We ran MACE-MPA-0 (machine-learned potential) on tetragonal MgTiO3 in P4mm and found that its unit-cell volume is 65.62 Å³ and its number of atoms in the cell is 5.
We ran r2SCAN meta-GGA on triclinic PtAuF6 in P-1 and found that its volume of the conventional unit cell is 223.5 Å³ and its number of atoms in the cell is 16.
When 1T-PdTe2 is calculated with DFT (PBE), the unit-cell volume is 75.42 Å³, the number of atoms in the cell is 3 and the volume per atom is 25.14 Å³.
We ran MACE-MPA-0 (machine-learned potential) on tetragonal Pd2AgSn in P4/mmm and found that its unit cell volume is 140.0 Å³, its number of atoms in the cell is 8 and its volume per atom is 17.50 Å³.
When In3AlO6 in P-6m2 is calculated with DFT (PBEsol), the conventional cell volume is 121.6 Å³ and the number of formula units Z is 1.
When triclinic (C2H5ON)(As4O6) in P-1 is calculated with HSE06+D3, the unit cell volume (Z = 2) is 506.5 Å³.
We ran r2SCAN meta-GGA on tetragonal In4Sn2SeS in I-4 and found that its unit-cell volume is 513.4 Å³ and its number of formula units Z is 2.
We ran HSE06 hybrid DFT on trigonal Ag2Se in P-3m1 and found that its unit-cell volume is 63.07 Å³ and its number of formula units Z is 1.
We ran HSEsol on hexagonal HfS in P63/mmc and found that its unit cell volume (4 atoms) is 65.79 Å³.
When rhombohedral NiAl3Ge3 in R3m is calculated with r2SCAN meta-GGA, the conventional cell volume (hexagonal axes) is 392.3 Å³ and the number of atoms in the cell is 21.
When tetragonal Al4Sb2AsP in P-42m is calculated with PET-MAD-S 1.6 (machine-learned potential), the cell volume is 203.4 Å³ and the number of formula units Z is 1.
When Si3GeO8 in R-3 is calculated with rigid-ion Morse (force field), the cell volume V (hexagonal axes) is 296.8 Å³ and the number of atoms in the cell is 36.
When Sc3IrAl3Ge2 in P-62m is calculated with r2SCAN meta-GGA, the volume of the unit cell (Z = 1) is 156.8 Å³.
We ran r2SCAN+D4 on orthorhombic Ga2AlN3 in Cmc21 and found that its conventional cell volume is 263.3 Å³ and its number of formula units Z is 4.
When tetragonal Ti2Cr2N3 in I4/mmm is calculated with r2SCAN meta-GGA, the unit-cell volume (14 atoms) is 135.6 Å³.
When Cs2CdPbH6 in Fm-3m is calculated with DFT (PBEsol), the volume of the conventional unit cell is 679.6 Å³ and the number of formula units Z is 4.
We ran HSE06+D3 on trigonal HfSe2 in P-3m1 and found that its cell volume V is 71.10 Å³ and its number of formula units Z is 1.
When rhombohedral Y8As3NSe4 in R-3m is calculated with r2SCAN meta-GGA, the unit cell volume (hexagonal axes, 48 atoms) is 1108 Å³.
We ran DFT (PBEsol) on B2 NiMn and found that its unit-cell volume is 23.67 Å³, its number of formula units Z is 1 and its volume per atom is 11.84 Å³.
When trigonal AuPd2In in P-3m1 is calculated with AM05, the unit cell volume is 67.07 Å³, the number of formula units Z is 1 and the volume per atom is 16.77 Å³.
When hexagonal BaCuAs in P63/mmc is calculated with PET-MAD-S 1.6 (machine-learned potential), the cell volume (Z = 2) is 150.7 Å³.
When hexagonal Ag3Au3In in P63/m is calculated with r2SCAN meta-GGA, the unit cell volume is 250.6 Å³, the number of formula units Z is 2 and the volume per atom is 17.90 Å³.
We ran PET-MAD-S 1.6 (machine-learned potential) on orthorhombic Mg3ZnO4 in Pmmm and found that its volume of the unit cell is 75.12 Å³ and its number of atoms in the cell is 8.
When tetragonal LiCu2TaS4 in P-42m is calculated with SevenNet-0 (machine-learned potential), the cell volume (8 atoms) is 186.9 Å³ and the volume per atom is 23.36 Å³.
We ran DFT-LDA on cubic TiPtNiAl in F-43m and found that its conventional cell volume (16 atoms) is 214.6 Å³.
We ran rev-vdW-DF2 on rhombohedral ZnSe in R-3m and found that its volume of the conventional unit cell (hexagonal axes) is 303.0 Å³, its number of atoms in the cell is 12 and its volume per atom is 25.25 Å³.
We ran r2SCAN meta-GGA on rhombohedral BePb3Te3S in R3m and found that its volume of the conventional unit cell (hexagonal axes, 24 atoms) is 824.1 Å³ and its volume per atom is 34.34 Å³.
We ran DFT (PBEsol) on rhombohedral Ca2SeS in R-3m and found that its cell volume V (hexagonal axes) is 285.1 Å³ and its number of formula units Z is 3.
When monoclinic In2Ga5P4As3 in Cm is calculated with HSEsol, the unit cell volume is 623.5 Å³ and the number of atoms in the cell is 28.
When orthorhombic YbMgGe in Pnma is calculated with r2SCAN meta-GGA, the unit-cell volume is 267.5 Å³ and the number of formula units Z is 4.
When tetragonal TiCu3Al4 in P4/mmm is calculated with DFT (PBEsol), the unit cell volume is 109.6 Å³ and the number of formula units Z is 1.
We ran rev-vdW-DF2 on hexagonal SiC in P-6m2 and found that its volume of the unit cell is 55.21 Å³ and its number of atoms in the cell is 4.